DFT results

[HSE06] O₂Sc₂Se (No. 194): BTE-calculated a-axis lattice thermal conductivity κL at T = 300 K at the HSE06 level = 13.00 W m-1 K-1, κ_lat along the b axis at 300 K from the phonon Boltzmann equation in HSE06 = 13.00 W m-1 K-1, lattice thermal cond. κ_latt ∥ c (T = 300 K, HSE06, Boltzmann eq.) = 12.41 W m-1 K-1, phonon mean-free-path at a normalised accumulated thermal conductivity of 0.5 at 300 K (Peierls–Boltzmann equation, HSE06) = 25.5 nm, isotopically pure mean κL at 300 K (HSE06, BTE) = 13.22 W m-1 K-1, proportion of heat-carrying phonon scattering due to 4-phonon interactions at 300 K (Peierls-Boltzmann equation, HSE06 hybrid functional) = 4.2 %
[HSE06] zinc-blende BePo (F-43m): BTE-calculated a-axis lattice thermal conductivity κL at T = 300 K at the HSE06 level = 57.27 W m-1 K-1, κ_lat along the b axis at 300 K from the phonon Boltzmann equation in HSE06 = 57.27 W m-1 K-1, lattice thermal cond. κ_latt ∥ c (T = 300 K, HSE06, Boltzmann eq.) = 57.27 W m-1 K-1, phonon mean-free-path at a normalised accumulated thermal conductivity of 0.5 at 300 K (Peierls–Boltzmann equation, HSE06) = 174.5 nm, isotopically pure mean κL at 300 K (HSE06, BTE) = 57.27 W m-1 K-1, proportion of heat-carrying phonon scattering due to 4-phonon interactions at 300 K (Peierls-Boltzmann equation, HSE06 hybrid functional) = 13.6 %
[HSE06] BaGeLi₂Se₄ (No. 121): BTE-calculated a-axis lattice thermal conductivity κL at T = 300 K at the HSE06 level = 2.19 W m-1 K-1, κ_lat along the b axis at 300 K from the phonon Boltzmann equation in HSE06 = 2.19 W m-1 K-1, lattice thermal cond. κ_latt ∥ c (T = 300 K, HSE06, Boltzmann eq.) = 1.83 W m-1 K-1, phonon mean-free-path at a normalised accumulated thermal conductivity of 0.5 at 300 K (Peierls–Boltzmann equation, HSE06) = 16.4 nm, isotopically pure mean κL at 300 K (HSE06, BTE) = 2.11 W m-1 K-1, proportion of heat-carrying phonon scattering due to 4-phonon interactions at 300 K (Peierls-Boltzmann equation, HSE06 hybrid functional) = 7.6 %
[HSE06] O₄PdS (No. 84): BTE-calculated a-axis lattice thermal conductivity κL at T = 300 K at the HSE06 level = 13.86 W m-1 K-1, κ_lat along the b axis at 300 K from the phonon Boltzmann equation in HSE06 = 13.86 W m-1 K-1, lattice thermal cond. κ_latt ∥ c (T = 300 K, HSE06, Boltzmann eq.) = 13.62 W m-1 K-1, phonon mean-free-path at a normalised accumulated thermal conductivity of 0.5 at 300 K (Peierls–Boltzmann equation, HSE06) = 52.9 nm, isotopically pure mean κL at 300 K (HSE06, BTE) = 14.08 W m-1 K-1, proportion of heat-carrying phonon scattering due to 4-phonon interactions at 300 K (Peierls-Boltzmann equation, HSE06 hybrid functional) = 18.0 %
[HSE06] CuF₄Sr (No. 140) (remark: without scattering by spins): BTE-calculated a-axis lattice thermal conductivity κL at T = 300 K at the HSE06 level = 3.49 W m-1 K-1, κ_lat along the b axis at 300 K from the phonon Boltzmann equation in HSE06 = 3.49 W m-1 K-1, lattice thermal cond. κ_latt ∥ c (T = 300 K, HSE06, Boltzmann eq.) = 3.64 W m-1 K-1, isotopically pure mean κL at 300 K (HSE06, BTE) = 3.54 W m-1 K-1, lattice thermal conductivity along the most conductive direction at 300 K from the Boltzmann transport equation with HSE06 = 3.64 W m-1 K-1